First-principles data

formula	symmetry	experiment	functional	result
RhTiRuSe₄	No. 8	-	r²SCAN	shear modulus μ 45.5 GPa; elastic modulus 119 GPa; transverse contraction ratio 0.31; mass density 7.29 g/cm3; hydrostatic bulk modulus 100 GPa
Mo₈Ru	No. 139	-	r²SCAN	shear modulus μ 117 GPa; elastic modulus 307 GPa; transverse contraction ratio 0.32; mass density 10.4 g/cm3; hydrostatic bulk modulus 277 GPa; AU 0.17
Rb2SrCr2O8	R-3m	-	r²SCAN	shear modulus μ 17.4 GPa; elastic modulus 45.9 GPa; transverse contraction ratio 0.32; mass density 3.93 g/cm3; hydrostatic bulk modulus 42.5 GPa; AU 0.43
La2Ni7	P63/mmc	density = 8.345 g/cm³ (Ce2Ni7 type, single crystal, 293 K, X-ray density, single-crystal X-ray diffraction)	r²SCAN	shear modulus μ 47.7 GPa; elastic modulus 128 GPa; transverse contraction ratio 0.34; mass density 8.66 g/cm3; hydrostatic bulk modulus 131 GPa; AU 0.14
ThW₂SiC	No. 63	-	r²SCAN	shear modulus μ 89 GPa; elastic modulus 234 GPa
BaCaCuF7	P21/c	-	r²SCAN	shear modulus μ 24.5 GPa; elastic modulus 64.7 GPa; transverse contraction ratio 0.32; mass density 4.45 g/cm3; hydrostatic bulk modulus 58.9 GPa; AU 0.84
AlTi₄Mo₁₆Se₁₂S₂₀	No. 215	-	r²SCAN	shear modulus μ 36 GPa; elastic modulus 95 GPa
ThCu₆Si₂	No. 123	-	r²SCAN	shear modulus μ 66 GPa; elastic modulus 172 GPa
Ca3IrO6	R-3	-	r²SCAN	shear modulus μ 48 GPa; elastic modulus 125 GPa
Ti₅O₂	No. 15	-	r²SCAN	shear modulus μ 89 GPa; elastic modulus 228 GPa
FeRhSb6	C2/m	-	r²SCAN+rVV10	shear modulus μ 57 GPa; elastic modulus 141 GPa
CuHgSeBr	No. 51	CuHgSeBr (orthorhombic): density = 6.9 g/cm³ (X-ray density from lattice parameters, X-ray diffraction)	r²SCAN+rVV10	shear modulus μ 11.0 GPa; elastic modulus 30.1 GPa; transverse contraction ratio 0.37; mass density 6.92 g/cm3; hydrostatic bulk modulus 36.5 GPa; AU 0.39
Y₂NiPt	No. 26	-	r²SCAN	shear modulus μ 26.8 GPa; elastic modulus 73.6 GPa; transverse contraction ratio 0.37; mass density 8.46 g/cm3; hydrostatic bulk modulus 94.2 GPa; AU 1.2
AuInSe₂	No. 72	-	r²SCAN+rVV10	shear modulus μ 13 GPa; elastic modulus 34 GPa
CrTeS	P3m1	-	r²SCAN+rVV10	shear modulus μ 15.5 GPa; elastic modulus 41.0 GPa; transverse contraction ratio 0.32; mass density 5.32 g/cm3; hydrostatic bulk modulus 33.4 GPa; AU 2.1
diindium sulfide	No. 164	-	r²SCAN+rVV10	shear modulus μ 17 GPa; elastic modulus 45 GPa